At the r²SCAN level, Rb3LuGe3O9 in #19 (remark: without LO-TO splitting) shows a highest-frequency Γ mode without LO–TO splitting of 925 cm⁻¹.
According to HSE06@PBE, fluorite MgF2 has a calculated band gap Eg of 8.31 eV. Experimentally, MgF2 (P42/mnm) has a band gap of 12.0 eV.
At the PBEsol level, Ni2Ga3 in #164 ((0001) plane strained biaxially by +2%, remaining dimensions unchanged) shows a density of states within about 0.2 eV of the Fermi energy of 0.297 states/eV per atom, a Drude plasma energy ħω_p averaged over directions of 5.304 eV, an intraband plasma frequency ωp (E ∥ ab) of 5.684 eV, an intraband plasma energy for polarisation parallel to the c axis of 4.450 eV, a mean ρ0 × λ over crystal directions of 13.36 10⁻¹⁶ Ω m² and a ρλ perpendicular to the c-axis of 11.78 10⁻¹⁶ Ω m².
At the r2SCAN+rVV10 level, CsKSnClF3 in #62 shows a cell volume per atom of 22.4 Å^3/atom.
At the r²SCAN level, BaCuNpS3 in #63 shows a mass per unit volume of 6.11 g/cm^3 and a cohesive energy per atom of 5.05 eV atom⁻¹.
At the r²SCAN level, Ti3Nb3Ga2B in #189 (treated as non-magnetic) shows a B0 of 152 GPa.
At the r2SCAN+rVV10 level, BaHgSe2 in #12 shows a B0 of 24 GPa.
According to r2SCAN+rVV10, CsSnI2Cl in #26 has a magnetic moment per atom of 0.00 μB/atom.
At the PBEsol level, MgCdZn4O6 in #156 shows an E_form of -1.59 eV atom⁻¹.
According to PET-OMat-S (machine-learned potential), Al2AsSb in #115 (under biaxial strain of -1% in the (001) plane) has a lowest optical-branch frequency at the BZ center (negative for an imaginary mode) of 75.86 cm⁻¹.
At the PBEsol level, RbTlO2 in R-3m shows a lowest optical-branch frequency at the BZ center (negative for an imaginary mode) of 71.46 cm⁻¹, a lattice thermal conductivity (κxx + κyy + κzz)/3 at room temperature of 4.052 W/m-K, a lattice thermal conductivity κ⊥ (normal to c) at room temperature of 4.611 W/m-K, a lattice contribution to the c-axis thermal conductivity at room temperature of 2.934 W/m-K and a direction-averaged lattice contribution to the thermal conductivity at room temperature with every element isotopically pure of 4.072 W/m-K.
According to r2SCAN+rVV10, ZnBe3I4Br4 in #5 has a larger of the average electron and hole effective masses of 3.71 m0 and a mean effective mass ratio max(me*, mh*)/min(me*, mh*) of 2.23.